First-principles data

## wurtzite CdSe [P63mc]
GGA-PBEsol results
conventional cell volume (Z = 2): 112.9 Å³
volume per atom: 28.24 Å³

## BiSbSe3 [C2/m]
r²SCAN+D3(BJ) results
unit cell volume (Z = 4): 570.1 Å³